Simulation summary

DFT (r2SCAN) gives HfIrSn (P-62m, No. 189) a net spin moment of 0.00 Bohr magnetons per atom.